Simulation summary

MnPt₂Se₆ [C2/m, monoclinic] / HLE16 (remark: other calculations of this phase find no net moment) / magnetic moment per formula unit 3.00 μB
Sc₂TaC₂Br [P-3m1, trigonal] / r2SCAN meta-GGA / total magnetic moment per formula unit 0.00 μB
Fe6Co [R-3] / r2SCAN meta-GGA / total spin moment 17.67 μB per formula unit
MnCr₂O₂F₄ [P4₂/mnm, tetragonal] / r2SCAN+U+rVV10 / net magnetic moment 0.00 μB/formula unit